Calculated properties

crystal, symmetry, theory, maximum electronic contribution to the Pockels coefficient [pm/V]
HfGaInF6, C2, DFT (r2SCAN), 0.47